First-principles data

Cu2TiSe3 [C2/m] by r²SCAN -> field gradient Vzz (Ti) -3.26 ×10²¹ V/m², field gradient's asymmetry (Ti) 0.25, quadrupole coupling size (Ti) 19.5 MHz, highest NQR line (Ti) 4.15 MHz
Hf3Te2(001)/La2O2S(0001) interface by r2SCAN+rVV10 (remark: this method failed a lab check: work of separation) -> work of separation 0.430 J/m²
PtFe2MnN [P4/mmm, #123] by r²SCAN -> interband ε2 (3 eV) 18, interband ε2 (5 eV) 9.9
RbK2IrH6 [Fm-3m] by r2SCAN shifted to the HSE06 gap -> onset of direct absorption at 10 per μm 5.86 eV, direct absorption at 589 nm 0.00 per μm, efficiency of an ideal solar cell 0.5 μm thick by direct absorption 0.0 %
Ti2Sr2Sb2OF2 [I4/mmm, #139] by r²SCAN -> mean Bader basin volume (Sr) 17.8 Å³, mean Bader basin volume (Ti) 10.8 Å³, mean Bader basin volume (Sb) 39.5 Å³, mean Bader basin volume (O) 13.0 Å³, mean Bader basin volume (F) 14.4 Å³
C12H14Cl2N4Pd2 [P21/c] by r2SCAN+rVV10 -> nearest neighbours (H–Cl) 2.31 Å
UIr [Cmcm] by r²SCAN -> states at the Fermi level per eV per atom of its element (U 6d) 0.58, states at the Fermi level per eV per atom of its element (U 5f) 1.95, states at the Fermi level per eV per atom of its element (Ir 5d) 0.20
Zn2SiO4 [Cmmm] by GGA-PBEsol -> lowest optical phonon at the zone centre (negative if imaginary) 102.3 cm⁻¹